{"formula": "YBiNi2O6", "sg": "R3", "xc": "r2SCAN+U", "bulk modulus [GPa]": 149}
{"formula": "La2GaGe", "sg": "Amm2", "xc": "r2SCAN meta-GGA", "mean Bader charge (La) [e]": 1.26, "mean Bader charge (Ga) [e]": -1.05, "mean Bader charge (Ge) [e]": -1.47}
{"formula": "TiPt7", "sg": "P-6m2", "xc": "r2SCAN+rVV10", "density of states within about 0.2 eV of the Fermi level [states/eV per atom]": 1.131}
{"formula": "GdSe2S", "sg": "Cmcm", "xc": "r2SCAN+rVV10", "magnetic moment [μB per atom]": 0.0}